DFT results

Compound  Space group  System  Theory  Remark  Defect formation energy at mid-gap [eV]
aluminium arsenate  P3121  N_O, 6c position, (x, y, z) = (0.12, 0.71, 0.79), growth chemical potentials minimizing the defect's E_form  r²SCAN with HSE06 band edges  -  4.24
TlCuThSe3  Cmcm  Vac_Se, at (0, 0.37, 0.57), Wyckoff 8f, defect E_form minimized over allowed chemical potentials  r²SCAN+rVV10 with HSE06 band edges  further charges may be stable  2.93
Ca5Al2Sb6  Pbam  H_i, at the allowed chemical potentials that minimize its formation energy  r²SCAN+rVV10 with HSE06 band edges  further charges may be stable  1.26
ScSe2  C2/m  P on Se's site, site 4i at 0.46 0 0.79, in the growth that favours it most  r²SCAN with HSE06 band edges  -  1.95
Ba2MgBi2  Cmc21  Ba on Mg's site, in the growth that favours it most  r²SCAN+rVV10 with HSE06 band edges  -  1.09
Fr2ZrW3O12  C2  interstitial Zr, in the growth that favours it most  r²SCAN with HSE06 band edges  -  0.88
Ga5As3Se3  Pmm2  N_Se, Wyck. 2h, x/a = 0.5, y/b = 0.35, z/c = 0.28, allowed chemical potentials that minimize the defect's E_f  r²SCAN+rVV10 with HSE06 band edges  further charges may be stable  1.75
Sb2S3  C2/m  Mg on Sb's site, site 4i at 0.13 0 0.49, in the growth that favours it most  r²SCAN+rVV10 with HSE06 band edges  -  0.68
melilite-type barium magnesium disilicate  -  K_Ba, at the allowed chemical potentials that minimize its formation energy  r²SCAN with HSE06 band edges  further charges may be stable  -0.20
BaZn2(PO4)2  P21/c  Zn_i, at the allowed chemical potentials that minimize its formation energy  r²SCAN with HSE06 band edges  further charges may be stable  1.40
GaAlO3  Pna21  Al_Ga, under growth conditions most conducive to the defect, on the 4a site at (0.18, 0.84, 0.19)  r²SCAN with HSE06 band edges  Its formation energy is below zero at every Fermi level, so either the crystal takes up this defect in bulk, or a competing phase that would limit it isn't listed  -0.16
half-Heusler NbRuSb  -  C_Sb, at the allowed chemical potentials that minimize its formation energy  r²SCAN with HSE06 band edges  -  5.57
ZnWO4  P2/c  interstitial O, in the growth that favours it most  r²SCAN with HSE06 band edges  further charges may be stable  3.23
Sc3InS6  R3  Vac_Sc, under growth conditions most conducive to the defect, on the 3a site at (0, 0, 0)  r²SCAN with HSE06 band edges  further charges may be stable  1.93
Mg2ZnTe3  Cc  Ho on Zn's site, in the growth that favours it most  r²SCAN+rVV10 with HSE06 band edges  -  1.29
Y3BiO7  P-1  Fe_Bi, 1b lattice site, (x, y, z) = (0, 0, 0.5), host decomposition phases as chemical reservoirs  r²SCAN with HSE06 band edges  -  1.07
Y2MoO3(SeO3)3  P-1  Y_Mo, at the allowed chemical potentials that minimize its formation energy  r²SCAN with HSE06 band edges  further charges may be stable  5.01
MgCdSi2P4  I-4  O_P, at the allowed chemical potentials that minimize its formation energy  r²SCAN with HSE06 band edges  -  2.34
Li8N2Te  I41md  Te vacancy, in the growth that favours it most  r²SCAN with HSE06 band edges  -  0.57
Ba2SeS  R-3m  S_Se, at the allowed chemical potentials that minimize its formation energy  r²SCAN+rVV10 with HSE06 band edges  Its formation energy is below zero at every Fermi level, so either the crystal takes up this defect in bulk, or a competing phase that would limit it isn't listed  -0.16
Tm4O4(BO3)Cl  P21/c  interstitial H, in the growth that favours it most  r²SCAN with HSE06 band edges  -  1.70
olivine-type Mg2GeS4  -  Mg_Ge, at the allowed chemical potentials that minimize its formation energy  r²SCAN with HSE06 band edges  further charges may be stable  1.71
CaLaGa3S7  P21  Vac_S, under growth conditions most conducive to the defect, on the 2a site at (0.19, 0.0, 0.11)  r²SCAN with HSE06 band edges  further charges may be stable  1.26
Sb2Se3  C2/m  F on Se's site, site 4i at 0.12 0 0.96, in the growth that favours it most  r²SCAN+rVV10 with HSE06 band edges  -  0.75
SrMg3SiN4  I41/a  C_N, at (0.05, 0.08, 0.2), Wyckoff 16f, defect E_form minimized over allowed chemical potentials  r²SCAN with HSE06 band edges  -  1.49
β-gallium(III) oxide  -  Ar_i, at the allowed chemical potentials that minimize its formation energy  r²SCAN with HSE06 band edges  further charges may be stable  6.74
Cd2GeSiP4  I-4  Vac_Si, at the allowed chemical potentials that minimize its formation energy  r²SCAN with HSE06 band edges  -  1.75
CuBSeS  Cc  B vacancy, in the growth that favours it most  r²SCAN with HSE06 band edges  -  0.75
GaAlSb2  P-4m2  Ga_Al, at the allowed chemical potentials that minimize its formation energy  r²SCAN+rVV10 with HSE06 band edges  -  -0.03
parawollastonite (CaSiO3)  P21/c  Ca vacancy, site 4e at 0.03 0.12 0.25, in the growth that favours it most  r²SCAN with HSE06 band edges  -  1.47
SrBe3O4  P-62c  Vac_Sr, at the allowed chemical potentials that minimize its formation energy  r²SCAN with HSE06 band edges  further charges may be stable  1.50
Ag2HgSiS4  Pmn21  interstitial H, in the growth that favours it most  r²SCAN with HSE06 band edges  -  1.07